ZnPd₄ (Fdd2) was studied in r2SCAN, where its Vzz at the Zn nucleus equals 1.03 ×10²¹ V/m², its EFG asymmetry (Zn) equals 0.16, its magnitude of e²qQ/h at the Zn site equals 3.04 MHz and its maximum zinc nuclear quadrupole resonance (NQR) frequency equals 0.906 MHz.
Pd₃ErS₄ (Pm3̄n) was studied in r2SCAN, where its Vzz at the Er nucleus equals 0.00 ×10²¹ V/m², its Vzz at the S nucleus equals -9.83 ×10²¹ V/m², its EFG asymmetry (S) equals 0.00, its magnitude of e²qQ/h at the S site equals 16.5 MHz and its maximum sulfur nuclear quadrupole resonance (NQR) frequency equals 8.25 MHz.
Within r2SCAN, ScCo2IrB (P4/mmm) is found to have a Vzz at the Sc nucleus of 2.61 ×10²¹ V/m², an EFG asymmetry (Sc) of 0.00, a magnitude of e²qQ/h at the Sc site of 13.9 MHz, a maximum scandium nuclear quadrupole resonance (NQR) frequency of 2.98 MHz and a Vzz at the Co nucleus of -5.40 ×10²¹ V/m².
Zn₁₅Cu₂Sc₂ (R3̄m) was studied in r2SCAN, where its Vzz at the Sc nucleus equals -0.15 ×10²¹ V/m², its EFG asymmetry (Sc) equals 0.00, its magnitude of e²qQ/h at the Sc site equals 0.779 MHz, its maximum scandium nuclear quadrupole resonance (NQR) frequency equals 0.167 MHz, its Vzz at the Cu nucleus equals -1.51 ×10²¹ V/m² and its EFG asymmetry (Cu) equals 0.00.